First-principles data

compound & space group & theory & remark & E$_{f}$ [eV/atom] \\
\hline
LaInS$_{3}$ & #62 & r²SCAN+rVV10 & - & -1.67 \\
W$_{2}$Mo$_{2}$S$_{7}$Se & #156 & r²SCAN+D3(BJ) & - & -0.99 \\
TbMnSi & Pnma & r2SCAN & - & -0.66 \\
Cd3Y2O6 & R3m & PBEsol & - & -2.17 \\
BaAgZnIn & #160 & TM & doubtful: it includes the strain energy of another functional's geometry & -0.18 \\
HfMoS$_{2}$Te$_{2}$ & #156 & LDA & doubtful: it includes the strain energy of another functional's geometry & -0.81 \\
ZnSb2F8 & C2/m & r²SCAN+rVV10 & - & -2.52 \\
Ba$_{2}$AgAuAs$_{2}$ & #187 & r²SCAN+rVV10 & - & -1.01 \\
LiPa$_{3}$O$_{8}$ & #5 & r2SCAN & - & -3.69 \\
Ti$_{2}$GaN & #194 & r2SCAN & - & -1.33 \\
Fe$_{9}$Al$_{15}$O$_{32}$ & #5 & r²SCAN+U & - & -2.78 \\
Sr$_{2}$Mg$_{2}$SiGe & #46 & r²SCAN+SOC & doubtful: it includes the strain energy of another functional's geometry & -0.56 \\